## ScSeZn in P4/nmm
r2SCAN meta-GGA results
unit cell volume (6 atoms): 116.6 Å³

## Al7AsGaSb7 in Pmm2
HSE06 hybrid DFT results
unit cell volume (16 atoms): 456.0 Å³
volume per atom: 28.50 Å³

## MgS3Zn2 in Immm
r2SCAN meta-GGA results
unit cell volume (Z = 2): 200.4 Å³
volume per atom: 16.70 Å³

## Bi11O20P in P1
r2SCAN meta-GGA results
unit cell volume (32 atoms): 541.4 Å³

## SrPdH4 in Immm
MACE-MPA-0 (machine-learned potential) results
unit cell volume (Z = 2): 151.6 Å³

## GaAl3N4 in Pm
r2SCAN meta-GGA results
unit cell volume: 85.20 Å³
number of formula units Z: 1
volume per atom: 10.65 Å³

## AuGa in P4/nmm
r2SCAN meta-GGA results
unit cell volume (4 atoms): 70.27 Å³

## Nb4C3N in Cmmm
TM results
unit cell volume: 176.8 Å³
number of atoms in the cell: 16
volume per atom: 11.05 Å³

## InLaNi2 in R-3m
MS-PBEl results
unit cell volume (hexagonal axes): 240.0 Å³
number of atoms in the cell: 12

## ordered AuCl0.5I0.5 in P4mm
PBE+D3(BJ) results
unit cell volume: 100.5 Å³
number of atoms in the cell: 4
volume per atom: 25.14 Å³

## Au3Hf2Rh in P4mm
MACE-MPA-0 (machine-learned potential) results
unit cell volume (Z = 1): 108.6 Å³

## ordered AgCl0.75Br0.25 in Pm-3m
r²SCAN-L results
unit cell volume: 178.2 Å³
number of atoms in the cell: 8

## cubic perovskite Br3CsPb
r2SCAN meta-GGA results
unit cell volume (5 atoms): 210.0 Å³

## MoNiPt2 in P4/mmm
MACE-MPA-0 (machine-learned potential) results
unit cell volume (4 atoms): 58.24 Å³

## Gd4GeI6 in C2/c
r²SCAN+rVV10 results
unit cell volume (Z = 8): 3142 Å³
volume per atom: 35.70 Å³

## o-HfO2 in Pca21
GGA-PBE results
unit cell volume: 133.0 Å³
number of atoms in the cell: 12
volume per atom: 11.08 Å³

## IrNb3 in Pm-3n
GGA-PBEsol results
unit cell volume (Z = 2): 133.4 Å³

## AgGaGeO4 in I-4
r2SCAN meta-GGA results
unit cell volume (14 atoms): 206.4 Å³

## B3HLiNaO8Si in P21/c
r2SCAN meta-GGA results
unit cell volume: 590.4 Å³
number of formula units Z: 4

## P2TaV in P-3m1
GGA-PBEsol results
unit cell volume (4 atoms): 56.81 Å³

## FeO6RhSr2 in I4/m
r2SCAN meta-GGA results
unit cell volume: 239.4 Å³
number of atoms in the cell: 20
volume per atom: 11.97 Å³

## Li2O4W in P2/c
r2SCAN meta-GGA results
unit cell volume: 147.3 Å³
number of formula units Z: 2

## Sc3FeAl3Ge2 in P-62m
r2SCAN meta-GGA results
unit cell volume (9 atoms): 153.0 Å³

## Cr2ScTe4 in C2/m
GGA-PBEsol results
unit cell volume (Z = 2): 349.4 Å³

## M-carbon (C)
r2SCAN meta-GGA results
unit cell volume (16 atoms): 94.81 Å³
volume per atom: 5.926 Å³

## AuMoN in P21/m
r2SCAN meta-GGA results
unit cell volume (Z = 24): 923.0 Å³

## Cs2F5Zn in P4/mmm
GGA-PBEsol results
unit cell volume (8 atoms): 167.2 Å³

## As2Bi2Nb3Ta in Pmm2
PET-OMat-S (machine-learned potential) results
unit cell volume: 165.2 Å³
number of atoms in the cell: 8

## PtPdNi2Si3Ge in Pm
MACE-MPA-0 (machine-learned potential) results
unit cell volume: 111.1 Å³
number of atoms in the cell: 8

## marcasite-type P2Ru
MACE-MPA-0 (machine-learned potential) results
unit cell volume (Z = 2): 88.36 Å³

## BaScSe3 in C2/m
r²SCAN+rVV10 results
unit cell volume: 582.8 Å³
number of atoms in the cell: 20
volume per atom: 29.14 Å³

## Al2Se4Zn in I-4
r²SCAN+rVV10 results
unit cell volume: 332.6 Å³
number of formula units Z: 2